formula & symmetry & functional & bandwidth of hyperbolic dispersion [eV] & average imaginary part of the interband relative permittivity (800–2500 nm) \\
\hline
NbHfMg2N4 & P2/m, no. 10 & DFT (r2SCAN) & 0.49 & 0.70 \\
GaNi2Mg & P4/mmm, no. 123 & DFT (r2SCAN) & 0.00 & 10 \\